Simulation summary

crystal  space group  method  spin-only magnetisation [T]
NbNi₁₂Al₃  P4/mmm  r2SCAN + SOC  0.11
Ni₆PdCu₅  Immm  r2SCAN + SOC  0.27
ZrCoNiIn  F-43m  r2SCAN + SOC  0.37
Ni₅Pt₃  Cmmm  r2SCAN + SOC  0.64
beta-TiFeH  Pmma  r2SCAN + SOC  0.39
NbMo₂Fe₉  R3̄m  r2SCAN + SOC  1.59
VCo₉Al₂  P4/mmm  r2SCAN + SOC  0.96
ScMn2Pt9  P4/mmm  r2SCAN + SOC  0.58
Pd₇Pt₂  P3̄1m  r2SCAN + SOC  0.33
CoNi₅Pt₆  Cmmm  r2SCAN + SOC  0.67
FeRhCu  I4mm  r2SCAN + SOC  1.22
CrNiRhIr  Pmm2  r2SCAN + SOC  0.14